DFT results

CaZr4O9 in #12, electrons as charge carriers | HSE06 + SOC | Seebeck coefficient S at T = 600 K and doping concentration 1e+18 cm⁻³ -604 μV/K | Seebeck coefficient S at T = 600 K and doping concentration 1e+19 cm⁻³ -406 μV/K | Seebeck coefficient S at T = 600 K and doping concentration 1e+20 cm⁻³ -210 μV/K | Seebeck coefficient S at T = 600 K and doping concentration 1e+21 cm⁻³ -41 μV/K
BaPd(SO4)2 in C2/m, electrons | HSE06 + SOC | Seebeck coefficient S at T = 600 K and doping concentration 1e+18 cm⁻³ -763 μV/K | Seebeck coefficient S at T = 600 K and doping concentration 1e+19 cm⁻³ -564 μV/K | Seebeck coefficient S at T = 600 K and doping concentration 1e+20 cm⁻³ -365 μV/K | Seebeck coefficient S at T = 600 K and doping concentration 1e+21 cm⁻³ -158 μV/K
CaTaNbO6 in #163, electrons as charge carriers | HSE06 + SOC | Seebeck coefficient S at T = 600 K and doping concentration 1e+18 cm⁻³ -823 μV/K | Seebeck coefficient S at T = 600 K and doping concentration 1e+19 cm⁻³ -625 μV/K | Seebeck coefficient S at T = 600 K and doping concentration 1e+20 cm⁻³ -428 μV/K | Seebeck coefficient S at T = 600 K and doping concentration 1e+21 cm⁻³ -237 μV/K
Ca4Ta6O19 in #197, electrons as charge carriers | r2SCAN + SOC | Seebeck coefficient S at T = 600 K and doping concentration 1e+18 cm⁻³ -534 μV/K | Seebeck coefficient S at T = 600 K and doping concentration 1e+19 cm⁻³ -337 μV/K | Seebeck coefficient S at T = 600 K and doping concentration 1e+20 cm⁻³ -156 μV/K | Seebeck coefficient S at T = 600 K and doping concentration 1e+21 cm⁻³ -43 μV/K
Ba2MgAsP in #36, holes | r2SCAN + SOC (remark: The undoped crystal's own electrons and holes change the coefficient by 10 μV/K or more up to 10¹⁸ per cm³ at 900 K, and the second set's often at heavier doping and lower temperature too. Those values hang on the gap, and on giving electrons and holes the same relaxation time. r2SCAN usually makes a gap too narrow. HSE06 gives these bands a gap of 1.37 eV) | Seebeck coefficient S at T = 600 K and doping concentration 1e+18 cm⁻³ 573 μV/K | Seebeck coefficient S at T = 600 K and doping concentration 1e+19 cm⁻³ 376 μV/K | Seebeck coefficient S at T = 600 K and doping concentration 1e+20 cm⁻³ 195 μV/K | Seebeck coefficient S at T = 600 K and doping concentration 1e+21 cm⁻³ 67 μV/K
SrZn2N2 in #164, electrons as charge carriers | HSE06 + SOC | Seebeck coefficient S at T = 600 K and doping concentration 1e+18 cm⁻³ -354 μV/K | Seebeck coefficient S at T = 600 K and doping concentration 1e+19 cm⁻³ -170 μV/K | Seebeck coefficient S at T = 600 K and doping concentration 1e+20 cm⁻³ -54 μV/K
Zn2AlO2N in #36, holes | r2SCAN + SOC | Seebeck coefficient S at T = 600 K and doping concentration 1e+18 cm⁻³ 750 μV/K | Seebeck coefficient S at T = 600 K and doping concentration 1e+19 cm⁻³ 552 μV/K | Seebeck coefficient S at T = 600 K and doping concentration 1e+20 cm⁻³ 359 μV/K | Seebeck coefficient S at T = 600 K and doping concentration 1e+21 cm⁻³ 199 μV/K
Mg3PN in #127, electrons as charge carriers | r2SCAN + SOC | Seebeck coefficient S at T = 600 K and doping concentration 1e+18 cm⁻³ -529 μV/K | Seebeck coefficient S at T = 600 K and doping concentration 1e+19 cm⁻³ -333 μV/K | Seebeck coefficient S at T = 600 K and doping concentration 1e+20 cm⁻³ -159 μV/K | Seebeck coefficient S at T = 600 K and doping concentration 1e+21 cm⁻³ -62 μV/K
Ca3Pb in #221, electrons as charge carriers | HSE06 + SOC | Seebeck coefficient S at T = 600 K and doping concentration 1e+18 cm⁻³ -39 μV/K | Seebeck coefficient S at T = 600 K and doping concentration 1e+19 cm⁻³ -40 μV/K | Seebeck coefficient S at T = 600 K and doping concentration 1e+20 cm⁻³ -53 μV/K | Seebeck coefficient S at T = 600 K and doping concentration 1e+21 cm⁻³ -41 μV/K
BaBi2F12 in #2, electrons as charge carriers | HSE06 + SOC | Seebeck coefficient S at T = 600 K and doping concentration 1e+18 cm⁻³ -575 μV/K | Seebeck coefficient S at T = 600 K and doping concentration 1e+19 cm⁻³ -378 μV/K | Seebeck coefficient S at T = 600 K and doping concentration 1e+20 cm⁻³ -190 μV/K | Seebeck coefficient S at T = 600 K and doping concentration 1e+21 cm⁻³ -48 μV/K
InOCl (indium oxychloride) in #59, electrons as charge carriers | HSE06 + SOC | Seebeck coefficient S at T = 600 K and doping concentration 1e+18 cm⁻³ -448 μV/K | Seebeck coefficient S at T = 600 K and doping concentration 1e+19 cm⁻³ -254 μV/K | Seebeck coefficient S at T = 600 K and doping concentration 1e+20 cm⁻³ -94 μV/K
MoNiP2 in P63/mmc, electrons | HSE06 + SOC | Seebeck coefficient S at T = 600 K and doping concentration 1e+18 cm⁻³ -1 μV/K | Seebeck coefficient S at T = 600 K and doping concentration 1e+19 cm⁻³ -1 μV/K
SrYAgSeS2 in Cmcm, holes | HSE06 + SOC | Seebeck coefficient S at T = 600 K and doping concentration 1e+18 cm⁻³ 624 μV/K | Seebeck coefficient S at T = 600 K and doping concentration 1e+19 cm⁻³ 428 μV/K | Seebeck coefficient S at T = 600 K and doping concentration 1e+20 cm⁻³ 244 μV/K | Seebeck coefficient S at T = 600 K and doping concentration 1e+21 cm⁻³ 95 μV/K
Rb2Cr2O7 (rubidium dichromate) in #15, electrons as charge carriers | r2SCAN + SOC (remark: The electrons are so heavy that they may hop rather than move in bands, which the calculation assumes) | Seebeck coefficient S at T = 600 K and doping concentration 1e+18 cm⁻³ -834 μV/K | Seebeck coefficient S at T = 600 K and doping concentration 1e+19 cm⁻³ -636 μV/K | Seebeck coefficient S at T = 600 K and doping concentration 1e+20 cm⁻³ -438 μV/K | Seebeck coefficient S at T = 600 K and doping concentration 1e+21 cm⁻³ -238 μV/K
MgZn3Se4 in P-43m, electrons | HSE06 + SOC | Seebeck coefficient S at T = 600 K and doping concentration 1e+18 cm⁻³ -344 μV/K | Seebeck coefficient S at T = 600 K and doping concentration 1e+19 cm⁻³ -161 μV/K | Seebeck coefficient S at T = 600 K and doping concentration 1e+20 cm⁻³ -48 μV/K
Mg4P6ON12 in #217, holes | HSE06 + SOC | Seebeck coefficient S at T = 600 K and doping concentration 1e+18 cm⁻³ 831 μV/K | Seebeck coefficient S at T = 600 K and doping concentration 1e+19 cm⁻³ 633 μV/K | Seebeck coefficient S at T = 600 K and doping concentration 1e+20 cm⁻³ 434 μV/K | Seebeck coefficient S at T = 600 K and doping concentration 1e+21 cm⁻³ 235 μV/K
TlAlSe2 in #140, electrons as charge carriers | r2SCAN + SOC (remark: The undoped crystal's own electrons and holes change the coefficient by 10 μV/K or more up to 10¹⁸ per cm³ at 900 K, and the second set's often at heavier doping and lower temperature too. Those values hang on the gap, and on giving electrons and holes the same relaxation time. r2SCAN usually makes a gap too narrow. HSE06 gives these bands a gap of 0.79 eV) | Seebeck coefficient S at T = 600 K and doping concentration 1e+18 cm⁻³ -442 μV/K | Seebeck coefficient S at T = 600 K and doping concentration 1e+19 cm⁻³ -255 μV/K | Seebeck coefficient S at T = 600 K and doping concentration 1e+20 cm⁻³ -105 μV/K
Cs2HgPdCl6 in #139, holes | HSE06 + SOC | Seebeck coefficient S at T = 600 K and doping concentration 1e+18 cm⁻³ 673 μV/K | Seebeck coefficient S at T = 600 K and doping concentration 1e+19 cm⁻³ 475 μV/K | Seebeck coefficient S at T = 600 K and doping concentration 1e+20 cm⁻³ 277 μV/K | Seebeck coefficient S at T = 600 K and doping concentration 1e+21 cm⁻³ 95 μV/K
α-lithium aluminum hexahydride, electrons as charge carriers | HSE06 + SOC | Seebeck coefficient S at T = 600 K and doping concentration 1e+18 cm⁻³ -743 μV/K | Seebeck coefficient S at T = 600 K and doping concentration 1e+19 cm⁻³ -544 μV/K | Seebeck coefficient S at T = 600 K and doping concentration 1e+20 cm⁻³ -347 μV/K | Seebeck coefficient S at T = 600 K and doping concentration 1e+21 cm⁻³ -157 μV/K
Be(H2PO2)2 (beryllium hypophosphite) in #92, holes | r2SCAN + SOC | Seebeck coefficient S at T = 600 K and doping concentration 1e+18 cm⁻³ 761 μV/K | Seebeck coefficient S at T = 600 K and doping concentration 1e+19 cm⁻³ 562 μV/K | Seebeck coefficient S at T = 600 K and doping concentration 1e+20 cm⁻³ 364 μV/K | Seebeck coefficient S at T = 600 K and doping concentration 1e+21 cm⁻³ 169 μV/K
Ba5SeS4 in #71, electrons as charge carriers | r2SCAN + SOC | Seebeck coefficient S at T = 600 K and doping concentration 1e+18 cm⁻³ -591 μV/K | Seebeck coefficient S at T = 600 K and doping concentration 1e+19 cm⁻³ -394 μV/K | Seebeck coefficient S at T = 600 K and doping concentration 1e+20 cm⁻³ -205 μV/K | Seebeck coefficient S at T = 600 K and doping concentration 1e+21 cm⁻³ -65 μV/K
Ca2HfSnO6 in #14, holes | r2SCAN + SOC | Seebeck coefficient S at T = 600 K and doping concentration 1e+18 cm⁻³ 860 μV/K | Seebeck coefficient S at T = 600 K and doping concentration 1e+19 cm⁻³ 662 μV/K | Seebeck coefficient S at T = 600 K and doping concentration 1e+20 cm⁻³ 464 μV/K | Seebeck coefficient S at T = 600 K and doping concentration 1e+21 cm⁻³ 268 μV/K
α-uranyl hydroxide, holes | r2SCAN + SOC | Seebeck coefficient S at T = 600 K and doping concentration 1e+18 cm⁻³ 721 μV/K | Seebeck coefficient S at T = 600 K and doping concentration 1e+19 cm⁻³ 523 μV/K | Seebeck coefficient S at T = 600 K and doping concentration 1e+20 cm⁻³ 330 μV/K | Seebeck coefficient S at T = 600 K and doping concentration 1e+21 cm⁻³ 166 μV/K
G-type lanthanum disilicate, holes | HSE06 + SOC (remark: The holes are so heavy that they may hop rather than move in bands, which the calculation assumes) | Seebeck coefficient S at T = 600 K and doping concentration 1e+18 cm⁻³ 799 μV/K | Seebeck coefficient S at T = 600 K and doping concentration 1e+19 cm⁻³ 601 μV/K | Seebeck coefficient S at T = 600 K and doping concentration 1e+20 cm⁻³ 403 μV/K | Seebeck coefficient S at T = 600 K and doping concentration 1e+21 cm⁻³ 204 μV/K
Sr4SnS5 in #79, holes | r2SCAN + SOC | Seebeck coefficient S at T = 600 K and doping concentration 1e+18 cm⁻³ 675 μV/K | Seebeck coefficient S at T = 600 K and doping concentration 1e+19 cm⁻³ 476 μV/K | Seebeck coefficient S at T = 600 K and doping concentration 1e+20 cm⁻³ 276 μV/K | Seebeck coefficient S at T = 600 K and doping concentration 1e+21 cm⁻³ 63 μV/K
Mg3ZnSe4 in #215, electrons as charge carriers | r2SCAN + SOC | Seebeck coefficient S at T = 600 K and doping concentration 1e+18 cm⁻³ -379 μV/K | Seebeck coefficient S at T = 600 K and doping concentration 1e+19 cm⁻³ -191 μV/K | Seebeck coefficient S at T = 600 K and doping concentration 1e+20 cm⁻³ -62 μV/K
CaGe3S4 in #63, electrons as charge carriers | HSE06 + SOC | Seebeck coefficient S at T = 600 K and doping concentration 1e+18 cm⁻³ -536 μV/K | Seebeck coefficient S at T = 600 K and doping concentration 1e+19 cm⁻³ -344 μV/K | Seebeck coefficient S at T = 600 K and doping concentration 1e+20 cm⁻³ -194 μV/K | Seebeck coefficient S at T = 600 K and doping concentration 1e+21 cm⁻³ -102 μV/K
BaPtF in #166, holes | HSE06 + SOC | Seebeck coefficient S at T = 600 K and doping concentration 1e+18 cm⁻³ 732 μV/K | Seebeck coefficient S at T = 600 K and doping concentration 1e+19 cm⁻³ 558 μV/K | Seebeck coefficient S at T = 600 K and doping concentration 1e+20 cm⁻³ 360 μV/K | Seebeck coefficient S at T = 600 K and doping concentration 1e+21 cm⁻³ 161 μV/K
orthorhombic perovskite barium titanate, electrons as charge carriers | r2SCAN + SOC | Seebeck coefficient S at T = 600 K and doping concentration 1e+18 cm⁻³ -677 μV/K | Seebeck coefficient S at T = 600 K and doping concentration 1e+19 cm⁻³ -481 μV/K | Seebeck coefficient S at T = 600 K and doping concentration 1e+20 cm⁻³ -298 μV/K | Seebeck coefficient S at T = 600 K and doping concentration 1e+21 cm⁻³ -161 μV/K
KPb2Br5 in I4/mcm, holes | r2SCAN + SOC | Seebeck coefficient S at T = 600 K and doping concentration 1e+18 cm⁻³ 771 μV/K | Seebeck coefficient S at T = 600 K and doping concentration 1e+19 cm⁻³ 573 μV/K | Seebeck coefficient S at T = 600 K and doping concentration 1e+20 cm⁻³ 374 μV/K | Seebeck coefficient S at T = 600 K and doping concentration 1e+21 cm⁻³ 174 μV/K
BaAl2Si2O8 (barium aluminosilicate) in #147, holes | HSE06 + SOC (remark: The holes are so heavy that they may hop rather than move in bands, which the calculation assumes) | Seebeck coefficient S at T = 600 K and doping concentration 1e+18 cm⁻³ 858 μV/K | Seebeck coefficient S at T = 600 K and doping concentration 1e+19 cm⁻³ 660 μV/K | Seebeck coefficient S at T = 600 K and doping concentration 1e+20 cm⁻³ 462 μV/K | Seebeck coefficient S at T = 600 K and doping concentration 1e+21 cm⁻³ 264 μV/K